[DFT-r2SCAN] CsBiO₂ (space group C2/c): electronic contribution to the dielectric constant = 3.62, ε_ionic = 8.06, refractive index n = 1.90, optical birefringence = 0.286, optical reflectivity at photon energies below E_g = 0.097, electronic polarizability α_e = 10.9 Å³ per formula unit
[DFT-HSE06] silver sulphate (space group I4̄2m): electronic contribution to the dielectric constant = 2.92, refractive index n = 1.71, optical birefringence = 0.007, optical reflectivity at photon energies below E_g = 0.068, electronic polarizability α_e = 9.82 Å³ per formula unit; vs measured: Ag2SO4 (Fddd): refractive index = 1.758
[r²SCAN+U and HSE06] CaCu₃Fe₂Sb₂O₁₂ (space group Pn3̄): electronic contribution to the dielectric constant = 4.82, ε_ionic = 13.1, refractive index n = 2.20, optical birefringence = 0.000, optical reflectivity at photon energies below E_g = 0.140, electronic polarizability α_e = 28.3 Å³ per formula unit
[DFT-HSE06] Y₅Nb₂O₁₂ (space group C2/m): electronic contribution to the dielectric constant = 4.74, refractive index n = 2.18, optical birefringence = 0.571, optical reflectivity at photon energies below E_g = 0.137, electronic polarizability α_e = 33.8 Å³ per formula unit
[DFT-HSE06] orthorhombic lanthanum chromium oxide: electronic contribution to the dielectric constant = 4.92, refractive index n = 2.22, optical birefringence = 0.025, optical reflectivity at photon energies below E_g = 0.143, electronic polarizability α_e = 7.97 Å³ per formula unit
[PBE0] Bi2Mo2O9 (space group P21/c): electronic contribution to the dielectric constant = 4.47
[DFT-HSE06] beta-BaZr(PO₄)₂: electronic contribution to the dielectric constant = 2.80, refractive index n = 1.67, optical birefringence = 0.000, optical reflectivity at photon energies below E_g = 0.064, electronic polarizability α_e = 16.3 Å³ per formula unit
[DFT-HSE06] Sr5Ta4O15 (space group P-3c1): electronic contribution to the dielectric constant = 3.99, refractive index n = 2.00, optical birefringence = 0.105, optical reflectivity at photon energies below E_g = 0.111, electronic polarizability α_e = 38.1 Å³ per formula unit
[DFT-HSE06] chalcopyrite lithium indium selenide: electronic contribution to the dielectric constant = 5.23, refractive index n = 2.29, optical birefringence = 0.066, optical reflectivity at photon energies below E_g = 0.153, electronic polarizability α_e = 14.4 Å³ per formula unit; vs measured: LiInSe2 (Pna21): refractive index = 2.339 (single crystal, at 1000 nm, middle principal value, as-grown crystal, n_Y)
[DFT-HSE06] InGeF₇ (space group P2₁): electronic contribution to the dielectric constant = 2.23, refractive index n = 1.49, optical birefringence = 0.010, optical reflectivity at photon energies below E_g = 0.039, electronic polarizability α_e = 7.63 Å³ per formula unit
[r²SCAN+U and HSE06] Sr₆ScCr(BO₃)₆ (space group R3̄): electronic contribution to the dielectric constant = 3.08, ε_ionic = 6.93, refractive index n = 1.76, optical birefringence = 0.037, optical reflectivity at photon energies below E_g = 0.075, electronic polarizability α_e = 37.3 Å³ per formula unit
[DFT-HSE06] Cu₂GaAlSe₄ (space group I4̄2m): electronic contribution to the dielectric constant = 7.00, refractive index n = 2.65, optical birefringence = 0.055, optical reflectivity at photon energies below E_g = 0.204, electronic polarizability α_e = 27.6 Å³ per formula unit; vs measured: CuAl0.5Ga0.5Se2 (alloy, I-42d): electronic permittivity = 5.44 (single crystal, along c, from reflectivity at 3000-4000 cm-1, infrared reflectivity)
[DFT-HSE06] Al₂BiSb (space group I4̄2d): electronic contribution to the dielectric constant = 11.7, refractive index n = 3.42, optical birefringence = 0.001, optical reflectivity at photon energies below E_g = 0.299, electronic polarizability α_e = 22.7 Å³ per formula unit
[DFT-r2SCAN] FeSbSe (space group P2₁/c): electronic contribution to the dielectric constant = 23.7, ε_ionic = 11.4, refractive index n = 4.86, optical birefringence = 0.123, optical reflectivity at photon energies below E_g = 0.434, electronic polarizability α_e = 11.4 Å³ per formula unit
[r²SCAN+U and HSE06] inverse weberite MnFeF₅·2H₂O: electronic contribution to the dielectric constant = 2.37, ε_ionic = 4.94, refractive index n = 1.54, optical birefringence = 0.042, optical reflectivity at photon energies below E_g = 0.045, electronic polarizability α_e = 10.3 Å³ per formula unit
[DFT-HSE06] La₂Ag₂O₂TeSe (space group P4mm): electronic contribution to the dielectric constant = 6.67, refractive index n = 2.58, optical birefringence = 0.073, optical reflectivity at photon energies below E_g = 0.195, electronic polarizability α_e = 26.5 Å³ per formula unit